- K3PaV2Se6 (space group C2/m): r2SCAN+rVV10 shifted to the HSE06 gap computed onset–gap separation (E_onset − E_gap) 0.02 eV, optical absorption edge at 10 μm⁻¹ (direct transitions only) 2.60 eV, 589 nm absorption coefficient due to k-conserving transitions 0.00 per μm, limiting efficiency of a 0.5-micrometre-thick solar cell based on the direct absorption spectrum 16.1 %
- EuAsO2Cl (space group P2_1/m, No. 11): r2SCAN shifted to the HSE06 gap computed onset–gap separation (E_onset − E_gap) 0.04 eV, optical absorption edge at 10 μm⁻¹ (direct transitions only) 2.55 eV, 589 nm absorption coefficient due to k-conserving transitions 0.00 per μm, limiting efficiency of a 0.5-micrometre-thick solar cell based on the direct absorption spectrum 13.5 %
- MnFe(BO3)2 (space group P-1, No. 2): r2SCAN+U shifted to the HSE06 gap computed onset–gap separation (E_onset − E_gap) 0.60 eV, optical absorption edge at 10 μm⁻¹ (direct transitions only) 3.52 eV, 589 nm absorption coefficient due to k-conserving transitions 0.00 per μm, limiting efficiency of a 0.5-micrometre-thick solar cell based on the direct absorption spectrum 9.2 %
- RbPuTe4 (space group P4/nbm, No. 125): r2SCAN+rVV10 shifted to the HSE06 gap computed onset–gap separation (E_onset − E_gap) 0.05 eV, optical absorption edge at 10 μm⁻¹ (direct transitions only) 1.83 eV, 589 nm absorption coefficient due to k-conserving transitions 16 per μm, limiting efficiency of a 0.5-micrometre-thick solar cell based on the direct absorption spectrum 31.7 %
- FeTiO3 (space group P1, No. 1): r2SCAN+U shifted to the HSE06 gap computed onset–gap separation (E_onset − E_gap) 0.07 eV, optical absorption edge at 10 μm⁻¹ (direct transitions only) 2.68 eV, 589 nm absorption coefficient due to k-conserving transitions 0.00 per μm, limiting efficiency of a 0.5-micrometre-thick solar cell based on the direct absorption spectrum 10.7 %
- Bi3SbTe6 (space group R-3m, No. 166): r2SCAN+rVV10 shifted to the HSE06 gap computed onset–gap separation (E_onset − E_gap) 0.24 eV, optical absorption edge at 10 μm⁻¹ (direct transitions only) 1.24 eV, 589 nm absorption coefficient due to k-conserving transitions 88 per μm, limiting efficiency of a 0.5-micrometre-thick solar cell based on the direct absorption spectrum 20.5 %
- Li2EuGeO4 (space group I-42m, No. 121): r2SCAN shifted to the HSE06 gap computed onset–gap separation (E_onset − E_gap) 0.22 eV, optical absorption edge at 10 μm⁻¹ (direct transitions only) 3.76 eV, 589 nm absorption coefficient due to k-conserving transitions 0.00 per μm, limiting efficiency of a 0.5-micrometre-thick solar cell based on the direct absorption spectrum 16.9 %
- Ag2BAsS4 (space group Pmn21): r2SCAN shifted to the HSE06 gap computed onset–gap separation (E_onset − E_gap) 0.10 eV, optical absorption edge at 10 μm⁻¹ (direct transitions only) 2.44 eV, 589 nm absorption coefficient due to k-conserving transitions 2.5 per μm, limiting efficiency of a 0.5-micrometre-thick solar cell based on the direct absorption spectrum 19.9 %